Simulation summary

K3AgMn2Cl8 [P-3m1] was studied in r2SCAN + spin-orbit coupling, where its magnetic anisotropy constant K equals -0.060 MJ/m³ and its E<sub>MCA</sub> equals -0.074 meV per magnetic atom.

Within HSE06, ordered AlP<sub>0.5</sub>As<sub>0.5</sub> [#156] ([0001] axis strained uniaxially by -1.5%) is found to have a calculated energy band gap of 2.37 eV.

a (10-10)-oriented Al<sub>4</sub>Ge<sub>6</sub>La<sub>3</sub> surface [#164] (top layer AlGe<sub>2</sub> (out of Al<sub>2</sub>Ge<sub>3</sub>), then AlGe<sub>2</sub> (out of Al<sub>2</sub>Ge<sub>3</sub>) and 3 La) was studied in r2SCAN, where its E<sub>vac</sub> − E<sub>F</sub> equals 4.45 eV.

The (110) surface of SnSiS3 [P21/c] (ending in Sn over 3 S) was studied in r2SCAN+rVV10, where its E<sub>surf</sub> equals 0.26 J m⁻².